Computed values

crystal optics for second-harmonic generation (r²SCAN+rVV10's bands, shifted to HSE06's gap) predicts that K₂S₂Te [Cmc2₁, orthorhombic] (wavelength: 10600) has a walk-off of the best phase-matched direction at 10600 nm of 13.3 degrees, a birefringence at 10600 nm of 0.679 and a shortest phase-matched harmonic of 749 nm.